Calculated properties

[DFT (r2SCAN)] Mg2LaCdP3 in P63/mmc, no. 194: formation enthalpy = -0.95 eV per atom
[MACE-MPA-0 (machine-learned potential)] Co2Pt2Ni3 in Cmmm, no. 65: formation enthalpy = -0.01 eV per atom
[DFT (r2SCAN)] Hf2.5Y2.5Ge4 in Pnma, random alloy: formation enthalpy = -0.80 eV per atom
[optB88-vdW] Sc4ZnN3 in P63/mmc, no. 194 (remark: doubtful: it includes the strain energy of another functional's geometry): formation enthalpy = -1.88 eV per atom
[vdW-DF3-opt1] PdCu2Ag in P4/mmm: formation enthalpy = -0.04 eV per atom
[DFT (r2SCAN)] SrHSBr in P63mc, no. 186: formation enthalpy = -1.62 eV per atom
[PET-OMat-S (machine-learned potential)] LiSrP in P-6m2: formation enthalpy = -0.91 eV per atom
[r²SCAN+rVV10] Rb2TeI2Br4 in I4/mmm, no. 139: formation enthalpy = -1.08 eV per atom
[r²SCAN+U] RbLi2FeO3 in Cmcm, no. 63: formation enthalpy = -1.78 eV per atom
[r²SCAN+U] Na2CePuBr8 in P2/m, no. 10: formation enthalpy = -1.98 eV per atom
[hybrid DFT (HSE06)] ordered Si0.5Ge0.125Sn0.375 in Pmm2, no. 25: formation enthalpy = 0.14 eV per atom
[MS-B86bl] Sn4Si3 in R3m (remark: doubtful: it includes the strain energy of another functional's geometry): formation enthalpy = 0.19 eV per atom
[DFT (LDA)] MgLaNO in Pmc21, no. 26: formation enthalpy = -2.17 eV per atom
[DFT (r2SCAN)] La3O2N in Pnma, no. 62: formation enthalpy = -2.60 eV per atom
[SevenNet-0 (machine-learned potential)] Sc4BiSe3 in P2/c, no. 13: formation enthalpy = -1.42 eV per atom
[hybrid DFT (HSE06)] Fe5Al4Ge in P4/mmm, no. 123 (remark: doubtful: the cell isn't fully relaxed): formation enthalpy = 0.10 eV per atom